DFT results

BaSrMgTeO6 [Cm] by SevenNet-0 (machine-learned potential) -> lowest optical phonon at the zone centre (negative if imaginary) 13.92 cm⁻¹
LuMg (100) grown on CoPt (001), coincidence cell 3 by r2SCAN+rVV10 -> work of separation 4.84 J/m², shortest distance across 2.75 Å, contact potential -2.01 eV
ordered Rb2.5K0.5Bi [P-6m2] by r2SCAN+rVV10 -> calculated least direct gap 0.32 eV, calculated band gap with spin-orbit coupling 0.00 eV
GeO2 [I-4m2] by r2SCAN -> shear modulus 18.3 GPa, Young's modulus 45.0 GPa, Poisson ratio 0.23, density 3.38 g/cm³, hydrostatic bulk modulus 26.9 GPa, universal anisotropy index 0.45; vs measured: GeO2 (amorphous): Poisson's ratio = 0.214 (glass), bulk modulus = 23.9 GPa; GeO2 (amorphous, glass): Young's modulus = 43.3 GPa; GeO2 (amorphous, vitreous): shear modulus = 18.1 GPa (298 K); GeO2 (rutile structure, P42/mnm): density = 6.279 g/cm³ (298 K)
β-MoGe2, Sr_Mo, substituted fraction x = 1/9 by r2SCAN+SOC -> density of states within about 0.4 eV of the Fermi level 0.268 states/eV per atom
double perovskite Sr2MnUO6 by r2SCAN+U -> net moment 0.50 μB/atom
Cd2Al2O5 [R3m] by PBEsol -> shear modulus (Hill average) 34.51 GPa, Young's modulus (Hill average) 96.31 GPa, elastic constant C11 189.1 GPa, elastic constant C12 133.6 GPa, elastic constant C13 108.3 GPa
Hf2ZrO [Cc], (021)-oriented surface by the study of adsorption in HSE06+D4 (starting from r2SCAN's structures) -> adsorption energy of H by HSE06+D4 -1.53 eV